First-principles data

Compound  Symmetry  System  Method  Result
NbMn2AlC2  No. 194  -  r²SCAN  K0 180 GPa
ordered ZrIrSb0.5As0.5  No. 115  compare: mixture  RPBE  volume calculated with the RPBE functional 20.80 Å³ per atom; RPBE enthalpy of formation ΔHf at 0 K -0.894 eV/atom
LaPd2Al2  P4/nmm  (001) surface, ending in La over Al  r²SCAN  work function φ 2.2 eV
BaCuO2  No. 63  -  r²SCAN  largest local spin moment inside an integration sphere 0.47 μB